compound & space group & theory & remark & result \\
\hline
intermetallic Ti2NbAl5 & I4/mmm & PET-OMAD-S (machine-learned potential) & - & elastic constant C44 97.74 GPa; ν_H 0.228; longitudinal wave speed c_L in a polycrystal 7.033 km s⁻¹; polycrystalline shear wave velocity 4.174 km s⁻¹; θ_D^el 550.4 K \\
TaOF2 & P4/mmm & MACE-MPA-0 (machine-learned potential) & - & elastic constant C44 14.75 GPa; ν_H 0.373; longitudinal wave speed c_L in a polycrystal 5.202 km s⁻¹; polycrystalline shear wave velocity 2.341 km s⁻¹; θ_D^el 306.1 K \\
intermetallic TiMnAg6 & P4/mmm & MACE-MPA-0 (machine-learned potential) & - & elastic constant C44 45.13 GPa; ν_H 0.377; longitudinal wave speed c_L in a polycrystal 3.625 km s⁻¹; polycrystalline shear wave velocity 1.609 km s⁻¹; θ_D^el 207.6 K \\
cadmium mercury sulfide CdHg4S5 & I-4 & vdW-DF2 & - & elastic constant C44 18.56 GPa; ν_H 0.368; longitudinal wave speed c_L in a polycrystal 3.066 km s⁻¹; polycrystalline shear wave velocity 1.402 km s⁻¹; θ_D^el 152.4 K \\
NaAsSe2 & R-3m & PET-OMat-S (machine-learned potential) & - & elastic constant C44 21.48 GPa; ν_H 0.252; longitudinal wave speed c_L in a polycrystal 3.979 km s⁻¹; polycrystalline shear wave velocity 2.292 km s⁻¹; θ_D^el 263.8 K \\
intermetallic HfZrRuCo & F-43m & HSE06 & - & elastic constant C44 84.04 GPa; largest local spin magnetic moment μ_spin 1.728 μB; ν_H 0.279; longitudinal wave speed c_L in a polycrystal 5.164 km s⁻¹; polycrystalline shear wave velocity 2.859 km s⁻¹; θ_D^el 369.2 K \\
In5ScN6 & P31m & PET-OMat-S (machine-learned potential) & - & elastic constant C44 51.81 GPa; ν_H 0.306; longitudinal wave speed c_L in a polycrystal 5.610 km s⁻¹; polycrystalline shear wave velocity 2.965 km s⁻¹; θ_D^el 392.8 K \\
intermetallic NiPt2Zn & P4/mmm & PET-OMat-S (machine-learned potential) & - & elastic constant C44 88.60 GPa; largest normal-mode wavenumber at the simulation cell's Brillouin-zone center 221.4 1/cm; ν_H 0.349; longitudinal wave speed c_L in a polycrystal 4.281 km s⁻¹; polycrystalline shear wave velocity 2.064 km s⁻¹; θ_D^el 287.1 K \\
tantalum tungsten molybdenum phosphide Ta2WMoP4 & P3m1 & PET-OMAD-S (machine-learned potential) & - & elastic constant C44 201.2 GPa; ν_H 0.268; longitudinal wave speed c_L in a polycrystal 5.827 km s⁻¹; polycrystalline shear wave velocity 3.282 km s⁻¹; θ_D^el 443.1 K \\
InGa3BAs5 & R3m & MACE-MPA-0 (machine-learned potential) & - & elastic constant C44 24.52 GPa; ν_H 0.306; H_V (empirical estimate) 4.333 GPa; longitudinal wave speed c_L in a polycrystal 4.479 km s⁻¹; polycrystalline shear wave velocity 2.366 km s⁻¹; θ_D^el 277.0 K \\
molybdenum chromium nitride Mo5Cr3N8 & P3m1 & PET-OMat-S (machine-learned potential) & - & elastic constant C44 192.4 GPa; ν_H 0.236 \\
lanthanum iron germanide LaFeGe & I41md & PET-OMat-S (machine-learned potential) & not the ground state & elastic constant C44 33.52 GPa; ν_H 0.248; longitudinal wave speed c_L in a polycrystal 3.675 km s⁻¹; polycrystalline shear wave velocity 2.127 km s⁻¹; θ_D^el 250.7 K \\
intermetallic CoIn2 & Fm-3m & HSE06 & doubtful: a missing or small moment may come from starting with too little spin, or none & elastic constant C44 40.56 GPa \\
beryllium copper phosphide BeCuP & F-43m & PBEsol & - & elastic constant C44 54.17 GPa; ν_H 0.332; longitudinal wave speed c_L in a polycrystal 6.446 km s⁻¹; polycrystalline shear wave velocity 3.236 km s⁻¹; θ_D^el 466.9 K \\
intermetallic Mg2Y3Sn & P-3m1 & PET-OMat-S (machine-learned potential) & - & elastic constant C44 20.18 GPa; ν_H 0.301; longitudinal wave speed c_L in a polycrystal 4.105 km s⁻¹; polycrystalline shear wave velocity 2.191 km s⁻¹; θ_D^el 243.9 K \\
aluminum gallium nitride AlGaN2 & P3m1 & PET-OMAD-S (machine-learned potential) & - & elastic constant C44 92.38 GPa; ν_H 0.262; H_V (empirical estimate) 16.08 GPa; longitudinal wave speed c_L in a polycrystal 8.345 km s⁻¹; polycrystalline shear wave velocity 4.741 km s⁻¹; θ_D^el 707.1 K \\
intermetallic Sc3MgGa2 & P4/mmm & PET-OMAD-S (machine-learned potential) & - & elastic constant C44 65.53 GPa; ν_H 0.277 \\
Hg2Zn4S3Te3 & P3m1 & PBEsol & - & elastic constant C44 13.89 GPa; ν_H 0.347; longitudinal wave speed c_L in a polycrystal 3.583 km s⁻¹; polycrystalline shear wave velocity 1.734 km s⁻¹; θ_D^el 197.2 K \\
Ga6P3As2Sb & P3m1 & PBEsol & - & elastic constant C44 34.92 GPa; ν_H 0.247; H_V (empirical estimate) 6.508 GPa; longitudinal wave speed c_L in a polycrystal 5.134 km s⁻¹; polycrystalline shear wave velocity 2.976 km s⁻¹; θ_D^el 349.6 K \\
NiAg2Al4 & I4mm & EAM (force field) & doubtful: the cell is unstable against strain in DFT & elastic constant C44 37.89 GPa; ν_H 0.356; longitudinal wave speed c_L in a polycrystal 4.975 km s⁻¹; polycrystalline shear wave velocity 2.354 km s⁻¹; θ_D^el 312.8 K \\
BeCu2GeS4 & I-42m & PET-OMAD-S (machine-learned potential) & - & elastic constant C44 58.06 GPa; ν_H 0.295; longitudinal wave speed c_L in a polycrystal 5.833 km s⁻¹; polycrystalline shear wave velocity 3.144 km s⁻¹; θ_D^el 407.9 K \\
Ta4C & I41/amd & PET-OMAD-S (machine-learned potential) & - & elastic constant C44 96.56 GPa; ν_H 0.315; longitudinal wave speed c_L in a polycrystal 4.832 km s⁻¹; polycrystalline shear wave velocity 2.511 km s⁻¹; θ_D^el 336.8 K \\
Ir2Ni4Sn2C & P4/mmm & MACE-MPA-0 (machine-learned potential) & - & elastic constant C44 54.39 GPa; ν_H 0.368; longitudinal wave speed c_L in a polycrystal 4.595 km s⁻¹; polycrystalline shear wave velocity 2.097 km s⁻¹; θ_D^el 298.7 K \\
Hf5Pt3 & P-4m2 & PET-MAD-S 1.6 (machine-learned potential) & - & elastic constant C44 20.60 GPa; ν_H 0.374; longitudinal wave speed c_L in a polycrystal 3.550 km s⁻¹; polycrystalline shear wave velocity 1.593 km s⁻¹; θ_D^el 202.3 K \\
Na2ThAs2 & P-3m1 & MACE-MPA-0 (machine-learned potential) & - & elastic constant C44 27.83 GPa; ν_H 0.275; longitudinal wave speed c_L in a polycrystal 3.889 km s⁻¹; polycrystalline shear wave velocity 2.167 km s⁻¹; θ_D^el 240.3 K \\